Simulation summary

Calculations on Pt2Ru [I4/mmm, no. 139] with DFT-LDA (remark: doubtful: it includes the strain energy of another functional's geometry) yield a formation energy of 0.2 eV/atom. Calculations on Al3C3Ta4Ti2 [C2/c, no. 15] with DFT (r2SCAN) yield a formation energy of -0.7 eV/atom. With hybrid DFT (HSE06), we obtain for O4SnV [P-421m, no. 113] (m/n superlattice, m = 2, n = 2) (remark: doubtful: it includes the strain energy of another functional's geometry) a formation energy of -2.1 eV/atom. Calculations on GaMn3Ti2 [P63/mmc, no. 194] with DFT (r2SCAN) yield a formation energy of -0.2 eV/atom. With DFT (r2SCAN), we obtain for Hg2SSe [R3m, no. 160] (ordering with R3m symmetry, 12% of pairs unlike) a formation energy of -0.2 eV/atom. With DFT (PBEsol), we obtain for Hg3S4Sn [I-42m, no. 121] a formation energy of -0.2 eV/atom. Calculations on PrPt [Pnma, no. 62] with HSE06, corrected for spin-orbit coupling yield a formation energy of -1.2 eV/atom. Experimentally, PrPt (Cmcm) has a formation enthalpy of -206.9 kJ/mol (298 K, high temperature calorimetry). With DFT (r2SCAN), we obtain for K2O10UW2 [Pnma, no. 62] a formation energy of -2.6 eV/atom. Calculations on CZn3 [R-3m, no. 166] with DFT (r2SCAN) yield a formation energy of 0.7 eV/atom. With DFT (r2SCAN), we obtain for GeO2Zr2 [Pmmn, no. 59] a formation energy of -2.4 eV/atom. With DFT (r2SCAN), we obtain for Co2GeHf [Cmcm, no. 63] a formation energy of -0.4 eV/atom. With r²SCAN+rVV10, we obtain for In2PmTbTe4 [P2/m, no. 10] a formation energy of -1.1 eV/atom. Calculations on HoRh [Pm-3m] with DFT (PBEsol) yield a formation energy of -0.9 eV/atom. In the lab, it shows a formation enthalpy of -174 kJ/mol (298 K, high temperature calorimetry). Calculations on ErMnCo4 [F-43m] with DFT (r2SCAN) yield a formation energy of -0.2 eV/atom. With r²SCANh, we obtain for AgTe2Y [P-421m, no. 113] a formation energy of -1.2 eV/atom. Calculations on CsRuIrAs2 [I-4m2] with DFT (r2SCAN) yield a formation energy of -0.6 eV/atom. Calculations on Al2Cu9Y3 [Immm, no. 71] with r²SCAN+rVV10 yield a formation energy of -0.3 eV/atom. Calculations on Ga3La7 [P63mc, no. 186] with DFT (r2SCAN) yield a formation energy of -0.4 eV/atom. Calculations on Ag4InP10 [R3m, no. 160] with DFT (r2SCAN) yield a formation energy of -0.1 eV/atom. Calculations on HgMg2S5Zn2 [R3m, no. 160] with r²SCAN+D3(BJ) (remark: doubtful: it includes the strain energy of another functional's geometry) yield a formation energy of -1.1 eV/atom. With r²SCANh, we obtain for YPtSb [F-43m] a formation energy of -1.4 eV/atom. With DFT (r2SCAN), we obtain for OTi3 [P312, no. 149] a formation energy of -1.5 eV/atom. With MACE-MPA-0 (machine-learned potential), we obtain for Ga6IrTeSe [P-62m] a formation energy of -0.2 eV/atom. Calculations on Al12Ca3Rh4 [P63/mmc, no. 194] with DFT (r2SCAN) yield a formation energy of -0.8 eV/atom. With MACE-MPA-0 (machine-learned potential), we obtain for Co4NiPt [P3m1, no. 156] a formation energy of 0.0 eV/atom. Calculations on H3NiTi [Cmcm, no. 63] with DFT (r2SCAN) yield a formation energy of -0.4 eV/atom. Calculations on Ge2LaRh3 [P6/mmm, no. 191] with DFT (r2SCAN) yield a formation energy of -0.9 eV/atom. With SCAN, we obtain for cubic double perovskite Ba2MgO6W a formation energy of -3.0 eV/atom. Calculations on AlGaTi6 [P-6m2, no. 187] with DFT (r2SCAN) yield a formation energy of -0.3 eV/atom. Calculations on CuAgSn [R-3m] with DFT (r2SCAN) yield a formation energy of 0.1 eV/atom. With hybrid DFT (HSE06), we obtain for La3O6Sn [R-3, no. 148] a formation energy of -3.0 eV/atom. With DFT (r2SCAN), we obtain for kyanite (Al2O5Si) a formation energy of -3.2 eV/atom. In the lab, it shows a formation enthalpy of -2594.3 kJ/mol (kyanite, 298 K).